First-principles data

1. Ba$_{2}$MgTeS$_{2}$ [Pnma, No. 62]: DFT-r2SCAN unit cell volume (24 atoms) 745.4 Å³, volume per atom 31.06 Å³
2. Gd3NCl6 [Cm]: r2SCAN+rVV10 volume of the conventional unit cell (Z = 2) 441.4 Å³
3. Ca3RhBi3 [C2/m]: r2SCAN+rVV10 unit cell volume (Z = 4) 852.6 Å³
4. Fe$_{7}$Co$_{2}$ [P$\bar{3}$m1, No. 164]: DFT-r2SCAN unit-cell volume 102.8 Å³, number of atoms in the cell 9, volume per atom 11.42 Å³
5. CaCdSn [P6$_{3}$mc, No. 186]: WC cell volume V 152.5 Å³, number of formula units Z 2, volume per atom 25.42 Å³
6. cubic Cs2CeCl6 [#225]: r2SCAN+rVV10 unit cell volume 1157 Å³, number of formula units Z 4
7. TiPtAuCu [I-4m2]: SG4 unit-cell volume (8 atoms) 115.9 Å³
8. Ag$_{3}$Cu$_{3}$Sn$_{2}$ [Pmm2, No. 25]: DFT-r2SCAN unit-cell volume (8 atoms) 132.4 Å³, volume per atom 16.55 Å³